DFT results

Formula & Space group & Case & Functional & Remark & Result \\
\hline
YPt$_2$Ag & P4/mmm & - & DFT-r2SCAN & - & plasma frequency 3.79 eV; rms Fermi velocity 8.08 ×10⁵ m/s; resistivity times mean free path 29.9 ×10⁻¹⁶ Ω m²; lowest plasma frequency 3.63 eV; highest plasma frequency 4.10 eV; resistivity times mean free path along best axis 24.5 ×10⁻¹⁶ Ω m² \\
Na$_3$LuF$_6$ & R3 & - & DFT-r2SCAN & - & bulk modulus 46 GPa \\
Y$_3$Au$_2$ & P4/mbm & (110) surface plane, terminated by 2 Y over Y and, on the other side, terminated by Y over Au & DFT-r2SCAN & - & mean surface energy 1.22 J/m²; mean tensile surface stress averaged over directions 0.6 N/m \\
90SiO$_2$-10BaO glass (mol%) & - & - & r2SCAN+rVV10 & a learned potential made the glass; this method failed its lab check; its conductivities tend to be low & Allen-Feldman thermal conductivity at 300 K 0.850 W/(m K); thermal diffusivity at 300 K 0.502 mm²/s \\